## GaYb [Cmcm]
DFT-r2SCAN results
volume of the unit cell (8 atoms): 192.2 Å³